Computed values

We ran DFT-r2SCAN on BaBe(PO4)F (Cc) (at 600 K) and found that its lattice thermal conductivity κ_L of an individual 100 nm crystallite along the a axis is 1.1 W m⁻¹ K⁻¹, its intragrain lattice thermal conductivity along b for a grain size of 100 nm is 1.0 W m⁻¹ K⁻¹ and its κ_L along c in a single 100 nm grain is 1.6 W m⁻¹ K⁻¹.
When Sr₄SeS₃ (C2/m, monoclinic) (at 300 K) is calculated with r²SCAN+rVV10, the lattice thermal conductivity κ_L of an individual 100 nm crystallite along the a axis is 4.5 W m⁻¹ K⁻¹, the intragrain lattice thermal conductivity along b for a grain size of 100 nm is 5.0 W m⁻¹ K⁻¹ and the κ_L along c in a single 100 nm grain is 4.3 W m⁻¹ K⁻¹.
We ran DFT-r2SCAN on NbP2S8 (P-4n2) (at 300 K) and found that its lattice thermal conductivity κ_L of an individual 100 nm crystallite along the a axis is 1.5 W m⁻¹ K⁻¹, its intragrain lattice thermal conductivity along b for a grain size of 100 nm is 1.5 W m⁻¹ K⁻¹ and its κ_L along c in a single 100 nm grain is 0.56 W m⁻¹ K⁻¹.
We ran DFT-r2SCAN on Sr₅Si₂N₆ (C2/c, monoclinic) (at 300 K) and found that its lattice thermal conductivity κ_L of an individual 100 nm crystallite along the a axis is 1.6 W m⁻¹ K⁻¹, its intragrain lattice thermal conductivity along b for a grain size of 100 nm is 1.3 W m⁻¹ K⁻¹ and its κ_L along c in a single 100 nm grain is 1.3 W m⁻¹ K⁻¹.
When NbSbO4 (Pna21) (at 300 K) is calculated with DFT-r2SCAN, the lattice thermal conductivity κ_L of an individual 100 nm crystallite along the a axis is 2.1 W m⁻¹ K⁻¹, the intragrain lattice thermal conductivity along b for a grain size of 100 nm is 1.4 W m⁻¹ K⁻¹ and the κ_L along c in a single 100 nm grain is 1.9 W m⁻¹ K⁻¹.
When Cu₂Mg₇O₉ (P1̄, triclinic) (at 300 K) is calculated with DFT-r2SCAN, the lattice thermal conductivity κ_L of an individual 100 nm crystallite along the a axis is 9.6 W m⁻¹ K⁻¹, the intragrain lattice thermal conductivity along b for a grain size of 100 nm is 6.3 W m⁻¹ K⁻¹ and the κ_L along c in a single 100 nm grain is 7.3 W m⁻¹ K⁻¹.
When Mn3PS8 (R-3m) (at 600 K) is calculated with r²SCAN+rVV10, the lattice thermal conductivity κ_L of an individual 100 nm crystallite along the a axis is 14 W m⁻¹ K⁻¹, the intragrain lattice thermal conductivity along b for a grain size of 100 nm is 14 W m⁻¹ K⁻¹ and the κ_L along c in a single 100 nm grain is 0.83 W m⁻¹ K⁻¹.
When TiVF6 (R-3) (at 600 K) is calculated with r²SCAN+U, the lattice thermal conductivity κ_L of an individual 100 nm crystallite along the a axis is 2.7 W m⁻¹ K⁻¹, the intragrain lattice thermal conductivity along b for a grain size of 100 nm is 2.7 W m⁻¹ K⁻¹ and the κ_L along c in a single 100 nm grain is 3.5 W m⁻¹ K⁻¹.
When ZrCl4 (P2/c) (at 300 K) is calculated with r²SCAN+rVV10, the lattice thermal conductivity κ_L of an individual 100 nm crystallite along the a axis is 0.45 W m⁻¹ K⁻¹, the intragrain lattice thermal conductivity along b for a grain size of 100 nm is 0.46 W m⁻¹ K⁻¹ and the κ_L along c in a single 100 nm grain is 0.92 W m⁻¹ K⁻¹.
We ran r²SCAN+rVV10 on SnP2S6 (R3) (at 600 K) and found that its lattice thermal conductivity κ_L of an individual 100 nm crystallite along the a axis is 2.4 W m⁻¹ K⁻¹, its intragrain lattice thermal conductivity along b for a grain size of 100 nm is 2.4 W m⁻¹ K⁻¹ and its κ_L along c in a single 100 nm grain is 0.52 W m⁻¹ K⁻¹.
We ran DFT-r2SCAN on Nd₄N₂Se₃ (C2/c, monoclinic) (at 600 K) and found that its lattice thermal conductivity κ_L of an individual 100 nm crystallite along the a axis is 0.85 W m⁻¹ K⁻¹, its intragrain lattice thermal conductivity along b for a grain size of 100 nm is 1.0 W m⁻¹ K⁻¹ and its κ_L along c in a single 100 nm grain is 0.99 W m⁻¹ K⁻¹.
We ran r²SCAN+U on lanthanum chromium oxide (R3̄c, rhombohedral) (at 300 K) and found that its lattice thermal conductivity κ_L of an individual 100 nm crystallite along the a axis is 3.0 W m⁻¹ K⁻¹, its intragrain lattice thermal conductivity along b for a grain size of 100 nm is 3.0 W m⁻¹ K⁻¹ and its κ_L along c in a single 100 nm grain is 4.2 W m⁻¹ K⁻¹.
We ran r²SCAN+rVV10 on Cd2Ge2As3P (C2) (at 300 K) and found that its lattice thermal conductivity κ_L of an individual 100 nm crystallite along the a axis is 2.7 W m⁻¹ K⁻¹, its intragrain lattice thermal conductivity along b for a grain size of 100 nm is 3.1 W m⁻¹ K⁻¹ and its κ_L along c in a single 100 nm grain is 3.0 W m⁻¹ K⁻¹.
We ran DFT-r2SCAN on Al₃BC₃ (P6₃cm, hexagonal) (at 600 K) and found that its lattice thermal conductivity κ_L of an individual 100 nm crystallite along the a axis is 13 W m⁻¹ K⁻¹, its intragrain lattice thermal conductivity along b for a grain size of 100 nm is 13 W m⁻¹ K⁻¹ and its κ_L along c in a single 100 nm grain is 4.7 W m⁻¹ K⁻¹.
We ran DFT-r2SCAN on Sr₂CuF₆ (Cmce, orthorhombic) (at 300 K) and found that its lattice thermal conductivity κ_L of an individual 100 nm crystallite along the a axis is 1.8 W m⁻¹ K⁻¹, its intragrain lattice thermal conductivity along b for a grain size of 100 nm is 2.1 W m⁻¹ K⁻¹ and its κ_L along c in a single 100 nm grain is 2.0 W m⁻¹ K⁻¹.
When Mn₂FeGe₅ (P4̄n2, tetragonal) (at 300 K) is calculated with DFT-r2SCAN (remark: metallic, and in good metals electrons carry most of the heat; the lattice part leaves out scattering by electrons, so may be too high), the lattice thermal conductivity κ_L of an individual 100 nm crystallite along the a axis is 1.8 W m⁻¹ K⁻¹, the intragrain lattice thermal conductivity along b for a grain size of 100 nm is 1.8 W m⁻¹ K⁻¹ and the κ_L along c in a single 100 nm grain is 1.3 W m⁻¹ K⁻¹.